r²SCAN gives NpGa3 in No. 221 a states at Fermi level with spin-orbit coupling of 0.54 per eV per atom. r²SCAN predicts that TiIr8 in I4/mmm has a states at Fermi level with spin-orbit coupling of 0.96 per eV per atom and a cohesive energy with spin-orbit coupling of 6.50 eV/atom. r2SCAN+rVV10 predicts that HgBiAs in No. 160 has a states at Fermi level with spin-orbit coupling of 0.19 per eV per atom. r²SCAN predicts that Ni2IrSn in P4/mmm has a states at Fermi level with spin-orbit coupling of 0.60 per eV per atom. r²SCAN gives La14AlSn in No. 123 a states at Fermi level with spin-orbit coupling of 1.03 per eV per atom. r²SCAN gives Zr6AlTe2 in No. 189 a states at Fermi level with spin-orbit coupling of 0.75 per eV per atom. r²SCAN gives FePt2Ag in No. 166 a states at Fermi level with spin-orbit coupling of 0.58 per eV per atom. r2SCAN+rVV10 gives PtTe5 in Cmmm a states at Fermi level with spin-orbit coupling of 0.27 per eV per atom. r2SCAN+rVV10 gives AgHg2GaTe4 in I-42m a states at Fermi level with spin-orbit coupling of 0.008 per eV per atom. r2SCAN+rVV10 gives Sr2PdSb2 in No. 12 a states at Fermi level with spin-orbit coupling of 0.32 per eV per atom. r²SCAN predicts that HgZnF6 in No. 2 has a states at Fermi level with spin-orbit coupling of 0.17 per eV per atom. r²SCAN gives AgSbSe2 in No. 166 a states at Fermi level with spin-orbit coupling of 0.009 per eV per atom. r²SCAN predicts that Tl2Ni2US4 in No. 12 has a states at Fermi level with spin-orbit coupling of 0.52 per eV per atom. r²SCAN gives Sr2IrZn3Sn4 in No. 115 a states at Fermi level with spin-orbit coupling of 0.45 per eV per atom. r²SCAN predicts that Y3Cu4Sn2Si2 in No. 71 has a states at Fermi level with spin-orbit coupling of 0.21 per eV per atom. r²SCAN predicts that Mg3PtAu2Ga3 in P-62m has a states at Fermi level with spin-orbit coupling of 0.34 per eV per atom.